With r2SCAN+rVV10, we obtain for RbPt2Te3 (R-3m) a bulk modulus of 29 GPa.

Calculations on hole transport in LaBi5O9 (Cm) with HSE06 + SOC yield a thermopower S with 1e+18 carriers/cm³ at 600 K of 726 uV/K, a thermopower S with 1e+19 carriers/cm³ at 600 K of 528 uV/K, a thermopower S with 1e+20 carriers/cm³ at 600 K of 328 uV/K and a thermopower S with 1e+21 carriers/cm³ at 600 K of 118 uV/K.